r2SCAN + spin-orbit coupling predicts that CrRuRh$_2$ [Pmm2] has a magnetic anisotropy energy density of 0.34 MJ/m³ and a magnetocrystalline anisotropy energy of 0.11 meV per magnetic atom.